We ran PET-OMat-S (machine-learned potential) on AlB2PAs2 (Imm2) and found that its bulk elastic modulus is 108 GPa.

We ran r²SCAN on Ag13Sb12O37 (R3) (remark: the magnetic order is undecided) and found that its net magnetization is 0.0 μ_B/atom.

When C4H12Cl4S2Sn (P21/c) is calculated with r2SCAN+rVV10, the average atomic basin volume of tin from Bader analysis is 13.3 Å^3, the average atomic basin volume of carbon from Bader analysis is 10.5 Å^3, the average atomic basin volume of hydrogen from Bader analysis is 6.1 Å^3, the average atomic basin volume of sulfur from Bader analysis is 22.2 Å^3 and the average atomic basin volume of chlorine from Bader analysis is 32.1 Å^3.

When Ni5Rh6Zn (Immm) is calculated with r²SCAN, the net magnetization is 0.8 μ_B/atom.

We ran r²SCAN on ThOs2Si2 (I4/mmm) and found that its vib. free energy (50 K) is 40 meV/atom, its vib. free energy (100 K) is 36 meV/atom, its vib. free energy (200 K) is 19 meV/atom, its vib. free energy (298 K) is -7 meV/atom, its vib. free energy (600 K) is -130 meV/atom and its vib. free energy (1000 K) is -352 meV/atom.

When K5H3F2 (C2/m) is calculated with r²SCAN, the hole effective mass m_h* at 11° from [100] is 2.0 m0, the effective mass of holes in the b direction is 2.3 m0 and the hole effective mass at 11 degrees from the direction perpendicular to the ab plane is 4.6 m0.

When Ba3OS2 (P-3m1) is calculated with r2SCAN+rVV10 shifted to the HSE06 gap, the index of refraction at 589 nm for light polarized perpendicular to the c-axis is 2.17 and the n (E ∥ c, λ = 589 nm) is 2.20.

When Mg2Ag2Ga (Cmc21) is calculated with r²SCAN, the bare intraband plasma frequency ħω_p is 5.79 eV, the lowest of the three principal unscreened plasma energies is 4.88 eV, the position of the lowest plasmon resonance is 10.84 eV, the −ε′/ε″ (633 nm) is 1.0, the opaque-surface solar absorptance α_sol is 23 % and the visible light transmittance of a 10 nm film is 21 %.